First-principles data

Compound, Space group, System, Method, Remark, Result, expt.
ordered Sn0.5Si0.5O2, "Cmmm, orthorhombic", -, r²SCAN, -, lowest Γ-point phonon frequency excluding acoustic modes (imaginary reported as negative) 149.3 1/cm; average linear thermal expansion coefficient at 300 K 4.079 ×10⁻⁶ K⁻¹; Grüneisen parameter at 300 K 1.127; constant-pressure heat capacity at 300 K 50.10 J/(mol K); entropy at 298.15 K 40.44 J/(mol K), -
Zr4CuSi, "P4/mcc, tetragonal", -, r²SCAN, -, energy above the hull (EAH) 38 meV per atom; atomization energy per atom 5.66 eV per atom; DOS at EF 1.00 per eV per atom; γ_bare 14.16 mJ/(mol K²); D_calc 6.55 g/cc, -
Cs2CuPdCl6, "I4/mmm, tetragonal", -, r2SCAN+U+rVV10, -, energy above the hull (EAH) 11 meV per atom; DOS at EF 0.12 per eV per atom; γ_bare 2.8 mJ/(mol K²); D_calc 4.35 g/cc, -
Y7ScO12, C2/c, -, "r2SCAN, harmonic, at constant volume", -, harmonic heat capacity CV at 298 K (r2SCAN) 400 J/(mol K), -
Rb3PbCe2S6, C2/m, -, r2SCAN+rVV10, -, energy above the hull (EAH) 0.0 meV per atom; atomization energy per atom 4.49 eV per atom; DOS at EF 0.90 per eV per atom; γ_bare 25.4 mJ/(mol K²); D_calc 4.46 g/cc; formation energy with SOC -1.741 eV per atom, -
NbVB8, "C2/m, monoclinic", P = 12 GPa, PBEsol+DMFT, -, electronic specific heat coefficient Cel/T 8.04 mJ/(mol K²), -
L10 CoPt, "P4/mmm, tetragonal", -, "PBEsol, quasi-harmonic to first order, at constant pressure, with the electrons' part, if any", -, constant-pressure heat capacity at 300 K calculated with PBEsol 50.0 J/(mol K), -
CoRh2Ir, "Cm, monoclinic", -, r²SCAN, -, energy above the hull (EAH) 41 meV per atom; atomization energy per atom 5.67 eV per atom; DOS at EF 0.98 per eV per atom; γ_bare 9.20 mJ/(mol K²); D_calc 14.28 g/cc; formation energy with SOC 0.006 eV per atom, -
"Cu-Si-P glass (28 at.% Si and 14 at.% P, balance Cu)", -, -, r²SCAN, a learned potential made the glass, S_vib(300 K) 3.79 k_B per atom; zero-point energy per atom 37.3 meV per atom, -
Y3Ag4In2, C2/m, -, r²SCAN, -, energy above the hull (EAH) 41 meV per atom; atomization energy per atom 3.59 eV per atom; DOS at EF 0.55 per eV per atom; γ_bare 11.70 mJ/(mol K²); D_calc 7.42 g/cc, -
C10H6Cl6CoN2, "P-4b2, tetragonal", -, r2SCAN+rVV10, -, Cv (T = 50 K) 80 J/(mol K); Cv (T = 100 K) 160 J/(mol K); Cv (T = 200 K) 250 J/(mol K); Cv (T = 298 K) 315 J/(mol K); Cv (T = 600 K) 447 J/(mol K); Cv (T = 1000 K) 528 J/(mol K), -
lithium closo-decaborate (Li2B10H10), "P6_422, hexagonal", -, r²SCAN, -, vibrational entropy S_vib at T = 50 K 13 J/(mol K); vibrational entropy S_vib at T = 100 K 42 J/(mol K); vibrational entropy S_vib at T = 200 K 103 J/(mol K); vibrational entropy S_vib at T = 298 K 172 J/(mol K); vibrational entropy S_vib at T = 600 K 381 J/(mol K); vibrational entropy S_vib at T = 1000 K 592 J/(mol K), -
La2Pd4AgSn3, "P-4m2, tetragonal", -, r²SCAN, -, energy above the hull (EAH) 26 meV per atom; atomization energy per atom 4.46 eV per atom; DOS at EF 0.59 per eV per atom; γ_bare 14.0 mJ/(mol K²); D_calc 8.65 g/cc; formation energy with SOC -0.762 eV per atom, -
K3NaCr2O8, C2/c, -, r²SCAN, -, Cv (T = 50 K) 85 J/(mol K); Cv (T = 100 K) 162 J/(mol K); Cv (T = 200 K) 234 J/(mol K); Cv (T = 298 K) 270 J/(mol K); Cv (T = 600 K) 319 J/(mol K); Cv (T = 1000 K) 337 J/(mol K), -
pyrite-type ruthenium disulfide (RuS2), "Pa-3, cubic", -, r²SCAN, -, Cv (T = 50 K) 4.2 J/(mol K); Cv (T = 100 K) 21.9 J/(mol K); Cv (T = 200 K) 50.4 J/(mol K); Cv (T = 298 K) 61.8 J/(mol K); Cv (T = 600 K) 71.4 J/(mol K); Cv (T = 1000 K) 73.5 J/(mol K), heat capacity = 14.861 cal/(mol K) (298 K)
MnGa2S4, P-42m, -, r²SCAN, -, vibrational entropy S_vib at T = 50 K 19.6 J/(mol K); vibrational entropy S_vib at T = 100 K 61.6 J/(mol K); vibrational entropy S_vib at T = 200 K 140.0 J/(mol K); vibrational entropy S_vib at T = 298 K 198.8 J/(mol K); vibrational entropy S_vib at T = 600 K 313.6 J/(mol K); vibrational entropy S_vib at T = 1000 K 401.1 J/(mol K), -
Ti4AgAl5, "P4/mmm, tetragonal", -, r²SCAN, -, energy above the hull (EAH) 34 meV per atom; atomization energy per atom 4.33 eV per atom; DOS at EF 0.67 per eV per atom; γ_bare 15.9 mJ/(mol K²); D_calc 4.48 g/cc, -
BaAlSiH, "P3m1, trigonal", -, r²SCAN, -, Cv (T = 50 K) 20.4 J/(mol K); Cv (T = 100 K) 42.0 J/(mol K); Cv (T = 200 K) 62.8 J/(mol K); Cv (T = 298 K) 73.2 J/(mol K); Cv (T = 600 K) 88.4 J/(mol K); Cv (T = 1000 K) 94.8 J/(mol K), -
Ti2Ni2Au, "P4/mbm, tetragonal", -, r²SCAN, -, energy above the hull (EAH) 0.0 meV per atom; atomization energy per atom 4.89 eV per atom; DOS at EF 0.52 per eV per atom; γ_bare 6.10 mJ/(mol K²); D_calc 9.78 g/cc; formation energy with SOC -0.490 eV per atom, -
Al-Sr-Ti-O glass (cation ratio Al:Sr:Ti = 61:25:14), -, -, r2SCAN+rVV10, a learned potential made the glass, S_vib(300 K) 2.06 k_B per atom; zero-point energy per atom 79.8 meV per atom, -
pyrite-type MgSe2, Pa-3, -, r²SCAN, -, average linear thermal expansion coefficient at 300 K 12.57 ×10⁻⁶ K⁻¹; Grüneisen parameter at 300 K 1.218; constant-pressure heat capacity at 300 K 71.07 J/(mol K); entropy at 298.15 K 99.69 J/(mol K), -
ordered Mg0.25Cd0.75Se, "P-43m, cubic", -, r²SCAN, -, average linear thermal expansion coefficient at 300 K 4.589 ×10⁻⁶ K⁻¹; Grüneisen parameter at 300 K 0.507; constant-pressure heat capacity at 300 K 47.68 J/(mol K); entropy at 298.15 K 80.36 J/(mol K), -
Ni4Rh3, "I4/mmm, tetragonal", -, r²SCAN, -, energy above the hull (EAH) 39 meV per atom; atomization energy per atom 4.95 eV per atom; DOS at EF 0.99 per eV per atom; γ_bare 16.38 mJ/(mol K²); D_calc 10.6 g/cc, -
LaGaTe2, "P2_1/m, monoclinic", element: Ga, "r2SCAN+rVV10, harmonic", -, "ω_upper/ω_lower of the lowest phonon gap (r2SCAN, 1 if none) 1.14; zero-point energy (ZPE) calculated with r2SCAN 18.5 meV per atom; vib. entropy (298 K, r2SCAN) 182.8 J/(mol K); gallium phonon band centre ωav (r2SCAN) 100 1/cm; average force constant of the Ga atoms from the r2SCAN meta-GGA 54 N/m; r2SCAN rms vibrational amplitude of Ga per Cartesian direction at 0 K 0.0573 Å", -
MoCoGe, "Pnma, orthorhombic", P = 6 GPa, PBEsol+DMFT, -, electronic specific heat coefficient Cel/T 7.503 mJ/(mol K²), -
RuGe, Pm-3m, -, PET-OMAD-S (machine-learned potential), -, average linear thermal expansion coefficient at 300 K 10.87 ×10⁻⁶ K⁻¹; Grüneisen parameter at 300 K 2.447; constant-pressure heat capacity at 300 K 48.14 J/(mol K); entropy at 298.15 K 63.66 J/(mol K), -
YbNb(BO3)2, "R-3, rhombohedral", -, r²SCAN, -, energy above the hull (EAH) 50 meV per atom; atomization energy per atom 6.62 eV per atom; DOS at EF 0.52 per eV per atom; γ_bare 12.1 mJ/(mol K²); D_calc 5.76 g/cc; formation energy with SOC -2.831 eV per atom, -
TiAgAl2, "P4/mmm, tetragonal", -, r²SCAN, -, lowest Γ-point phonon frequency excluding acoustic modes (imaginary reported as negative) 97.47 1/cm; average linear thermal expansion coefficient at 300 K 12.06 ×10⁻⁶ K⁻¹; Grüneisen parameter at 300 K 1.770; constant-pressure heat capacity at 300 K 94.12 J/(mol K); entropy at 298.15 K 115.96 J/(mol K), -
KBC4N4, I41/a, -, r²SCAN, -, Cv (T = 50 K) 55 J/(mol K); Cv (T = 100 K) 98 J/(mol K); Cv (T = 200 K) 144 J/(mol K); Cv (T = 298 K) 169 J/(mol K); Cv (T = 600 K) 204 J/(mol K); Cv (T = 1000 K) 224 J/(mol K), -
Zr2HfMoC4, "P2/m, monoclinic", -, PBEsol+DMFT, "doubtful: the k-mesh, or the interpolation on it, may be too coarse", electronic specific heat coefficient Cel/T 8.224 mJ/(mol K²), -
ordered Sr0.8Ca0.2O, "I4/m, tetragonal", -, r²SCAN, -, vibrational entropy S_vib at T = 50 K 3.0 J/(mol K); vibrational entropy S_vib at T = 100 K 13.6 J/(mol K); vibrational entropy S_vib at T = 200 K 35.6 J/(mol K); vibrational entropy S_vib at T = 298 K 52.4 J/(mol K); vibrational entropy S_vib at T = 600 K 85.0 J/(mol K); vibrational entropy S_vib at T = 1000 K 110.0 J/(mol K), -
Y3Pd7P4, "C2/m, monoclinic", -, r²SCAN, -, energy above the hull (EAH) 13 meV per atom; atomization energy per atom 4.97 eV per atom; DOS at EF 0.56 per eV per atom; γ_bare 18.5 mJ/(mol K²); D_calc 8.10 g/cc, -